Calculated properties

Q: What does r²SCAN+rVV10 give for rhombohedral Pb₃EuCl₈ (R3̄m, no. 166)?
A: The net moment per formula unit is 6.95 μB.